Computed values

| formula | symmetry | method | net magnetisation per formula unit [μ_B] |
|---|---|---|---|
| PdSnF8 | C2, monoclinic | rev-vdW-DF2 | 0.00 |